Computed values

Crystal	Symmetry	Functional	Spin contribution to the Ta magnetic moment [μ_B]
tantalum trichloride (TaCl$_{3}$)	#12	vdW-DF2	0.00